Calculated properties

Formula & Symmetry & Case & Method & Remark & Result \\
\hline
RuRh2Pt & I4/mmm & (100) surface, 5.7 Å film & GGA-PBEsol & - & electronic density of states near the Fermi level (within about 0.2 eV) 1.358 states/eV per atom \\
tetragonal Mn$_{2}$Ta$_{4}$VW & #123 & 1/1 SL & revTPSS & - & electronic density of states near the Fermi level (within about 0.4 eV) 0.716 states/eV per atom \\
Sc4TiSb5 & I4/mmm & (100) surface, 8.1 Å film & r²SCAN+D3(BJ)-ATM+SOC & - & workfunction 4.14 eV \\
cubic ClCu$_{6}$GdO$_{8}$ & #225 & - & Boltzmann equation in r²SCAN+U & without scattering by electrons or spins; metallic, and in good metals electrons carry most of the heat; the lattice part leaves out scattering by electrons, so may be too high & ratio of maximum to minimum directional lattice thermal conductivity at room temperature from the Boltzmann transport equation with r2SCAN+U 1.00; r2SCAN+U BTE lattice thermal conductivity κ$_{lat}$ at room temperature, averaged over x, y and z 12.19 W/m-K \\